Simulation summary

At the DFT-r2SCAN level, O vacancy in ZrSiO4 [I41/amd] shows a metastable double donor level (+1/+2) above Ev of 2.68 eV and a metastable donor level (0/+1) above Ev of 2.23 eV.

According to rVV10, Zr4S2Se5Te [P3m1] has a lowest q = 0 optical phonon frequency ν_opt (minus sign if imaginary) of 17.21 cm^-1.

At the DFT-r2SCAN level, NiPt5Rh4 [Pmmm] shows a highest zero-field quadrupole resonance frequency of the Ni nuclei of 4.41 MHz.

At the r²SCAN+rVV10 level, NbTe3 [P21/m] shows an electronic DOS at the Fermi energy of 0.35 per eV per atom.